formula	space group	theory	result
FeNiB	Cm	MACE-MPA-0 (machine-learned potential)	cell volume 214.5 Å³; number of formula units Z 8
TiSiN$_2$O	P2$_1$	DFT (r2SCAN)	unit cell volume (10 atoms) 140.7 Å³
HfZrTiO$_6$	P3m1	DFT-PBE	unit cell volume (Z = 1) 94.58 Å³
KVO$_2$S	P4mm	DFT-PBEsol	cell volume V (Z = 1) 83.31 Å³
WPd$_2$Au	R-3m	hybrid DFT (HSE06)	conventional cell volume (hexagonal axes, Z = 3) 188.0 Å³
PbMgZr$_2$O$_6$	R3m	SevenNet-0 (machine-learned potential)	cell volume (hexagonal axes, Z = 3) 452.5 Å³
BiTeI	Pnma	r2SCAN+D4	cell volume V 454.2 Å³; number of formula units Z 4
GaB$_2$Al$_3$As$_6$	P31m	revTPSS	volume of the unit cell (12 atoms) 234.9 Å³; volume per atom 19.57 Å³
AuInTe$_2$	P3m1	DFT (LDA)	unit-cell volume 126.8 Å³; number of atoms in the cell 4
LaIr$_3$B$_2$	P6/mmm	DFT (r2SCAN)	cell volume V (6 atoms) 83.40 Å³
MoSi$_6$PSe$_8$S$_8$	P1	r2SCAN+rVV10	unit cell volume 586.8 Å³; number of atoms in the cell 24
Nb$_3$VO$_{10}$	Pm	rVV10	volume of the unit cell (Z = 1) 195.1 Å³